DFT results

When intermetallic Mo4MnPtNi2 (P4/mmm) is calculated with PBEsol, the volume of the conventional unit cell (Z = 1) is 106.4 Å³. When LiNi2FeO4 (lithium nickel iron oxide) (P4122) is calculated with r2SCAN+U, the volume of the conventional unit cell (32 atoms) is 289.6 Å³. When intermetallic Mg5PdIn (P4/mmm) is calculated with r2SCAN+SOC, the volume of the conventional unit cell is 147.8 Å³, the number of atoms in the cell is 7 and the volume per atom is 21.11 Å³. When Co3Al4 (C2/m) is calculated with PBE, the volume of the conventional unit cell is 198.3 Å³ and the number of formula units Z is 2. We ran r2SCAN on intermetallic MgGa3Al (Cmce) and found that its volume of the conventional unit cell (40 atoms) is 732.8 Å³. When antifluorite magnesium germanide (Fm-3m) is calculated with SevenNet-0 (machine-learned potential), the volume of the conventional unit cell (Z = 4) is 264.3 Å³. We ran WC on Au2Ca2PSb (P3m1) and found that its volume of the conventional unit cell is 133.2 Å³ and its number of formula units Z is 1. We ran r2SCAN on ordered In0.5Ga0.5Al2N2P (Cm) and found that its volume of the conventional unit cell (24 atoms) is 346.1 Å³. When Sc3NiC4 (Immm) is calculated with r2SCAN, the volume of the conventional unit cell (Z = 2) is 177.6 Å³. We ran r2SCAN+SOC on intermetallic HfWAg (P4/nmm) and found that its volume of the conventional unit cell is 107.1 Å³, its number of formula units Z is 2 and its volume per atom is 17.86 Å³. We ran r2SCAN on Ba2CaPb3O9 (barium calcium lead oxide) (P-3m1) and found that its volume of the conventional unit cell (Z = 1) is 231.8 Å³. When Ba2PdNiSb2 (barium palladium nickel antimonide) (P-6m2) is calculated with PBEsol, the volume of the conventional unit cell is 168.8 Å³ and the number of atoms in the cell is 6. We ran r2SCAN+U+rVV10 on H6NiO6Sn (R3) and found that its volume of the conventional unit cell (hexagonal axes) is 339.4 Å³ and its number of formula units Z is 3. We ran PBEsol on RbCsZnO2 (rubidium cesium zinc oxide) (I4mm) and found that its volume of the conventional unit cell (Z = 2) is 244.1 Å³. We ran r2SCAN+U on Mg24CrV5O30 (magnesium chromium vanadium oxide) (P-1) and found that its volume of the conventional unit cell (60 atoms) is 570.0 Å³. We ran r2SCAN on BaEuNaO9Si3 (P212121) and found that its volume of the conventional unit cell (Z = 4) is 813.0 Å³. We ran r2SCAN on intermetallic NiRu (Pmmn) and found that its volume of the conventional unit cell is 48.48 Å³, its number of formula units Z is 2 and its volume per atom is 12.12 Å³. When ordered In0.75Ga0.25N (R3m) is calculated with RPBE, the volume of the conventional unit cell (hexagonal axes, 24 atoms) is 376.2 Å³ and the volume per atom is 15.67 Å³. We ran r2SCAN on Ni2CuP2 (nickel copper phosphide) (Cmcm) and found that its volume of the conventional unit cell is 259.6 Å³ and its number of atoms in the cell is 20. We ran HISS on ZnLuGaSe2STe (P1) and found that its volume of the conventional unit cell is 192.7 Å³ and its number of atoms in the cell is 7. When intermetallic FeCu12In3 (P4/mmm) is calculated with MACE-MPA-0 (machine-learned potential), the volume of the conventional unit cell is 221.5 Å³, the number of formula units Z is 1 and the volume per atom is 13.84 Å³. We ran SevenNet-0 (machine-learned potential) on CsCl-type HfRu and found that its volume of the conventional unit cell (2 atoms) is 34.25 Å³. When β-gallium(II) sulfide (P63/mmc) is calculated with RPBE (remark: it relaxed far from the starting structure), the volume of the conventional unit cell is 225.2 Å³ and the number of formula units Z is 4. We ran EAM (force field) on TiCu2Al (Pm-3m) and found that its volume of the conventional unit cell is 232.3 Å³ and its number of atoms in the cell is 16.